Simulation summary

rev-vdW-DF2 gives rhombohedral BiTlO₂ [R3m] a D_calc of 10.05 g cm⁻³ and an energy above the lowest-energy combination of other phases of 95 meV per atom.
DFT (r2SCAN) gives amorphous Zr₃₂B₂₉Ti₂₄Ni₁₅ (remark: a learned potential made the glass) a material density of 5.963 g cm⁻³ and an energy of formation of -0.329 eV atom⁻¹.
DFT (r2SCAN) predicts that hexagonal Sn₂IrTh₆ [P6̄2m] has a D_calc of 11.44 g cm⁻³, an energy above the lowest-energy combination of other phases of 13 meV per atom, an E_coh per atom of 6.04 eV atom⁻¹ and a DOS at the Fermi level of 0.93 per eV per atom.
As measured, Cr3B2 (phase not stated) has a density of 6.1 g/cm³. DFT (r2SCAN) gives Cr3B2 [P4/mbm] a D_calc of 6.64 g cm⁻³, an energy above the lowest-energy combination of other phases of 34 meV per atom, an E_coh per atom of 4.87 eV atom⁻¹ and a DOS at the Fermi level of 0.77 per eV per atom.